DFT results

compound; space group; experiment; functional; remark; formation energy [eV/atom]
monoclinic Na2ScInS4; P2/m, no. 10; -; r2SCAN; -; -1.54
triclinic TaVO5; P-1, no. 2; -; r2SCAN; -; -2.74
monoclinic Ba3Y2P4; P21/m, no. 11; -; r2SCAN; -; -1.42
orthorhombic Pb4BiFeTi4O15; Cmm2, no. 35; -; r2SCAN+U; -; -2.34
In2GaSb3; C2/m; -; r2SCAN; doubtful: it relaxed to a cell whose proportions differ from the given one's by over 8%; -0.01
V6CoAl; Pm-3; -; r2SCAN; -; -0.16
tetragonal Ni2O(PO4); I41/amd, no. 141; -; r2SCAN+U; -; -1.75
Ta2Nb5W5; C2/m; -; r2SCAN; -; -0.04
cubic SrF2; Fm-3m; formation enthalpy = -290 kcal/mol; PBE; -; -3.93
tetragonal YSi2NbO8; I-4, no. 82; -; r2SCAN+rVV10; -; -3.18
trigonal CaZn2P2; P-3m1, no. 164; -; OFR2; -; -0.77
La4IrZn3; P4/mmm; -; r2SCAN+SOC; -; -0.42
BaSrAgBi; F-43m; -; PET-OMAD-S (machine-learned potential); -; -0.62
monoclinic ordered HfS1.5Se0.5; Pm, no. 6; -; HSE06; doubtful: it includes the strain energy of another functional's geometry; -1.69
monoclinic BaMn3S4; P2/c, no. 13; -; r2SCAN; -; -1.43
orthorhombic TiRhPdCu; Pmmm, no. 47; -; PBEsol; -; -0.57
tetragonal MoNi2Ru; I-4m2, no. 119; -; r2SCAN; -; -0.01
trigonal SiP4Se7; P-3m1, no. 164; -; LDA; -; -0.01
Heusler Pd2HfGa; -; -; HSE06+D3; -; -0.91
spinel CdCr2O4; Fd-3m, no. 227; -; r2SCAN+U; -; -2.12
RbBO2; R-3c; formation enthalpy = -971 kJ/mol, or -2.516 eV/atom (298 K); HSE06; -; -2.34
monoclinic Na2CoPt2O6; C2/m, no. 12; -; r2SCAN+U; -; -1.24
Ba2Zn2Ga2Cr7Sn2O22; P-3m1; -; r2SCAN+U; -; -2.36
cubic TiOsIn2; F-43m, no. 216; -; r2SCAN; -; 0.06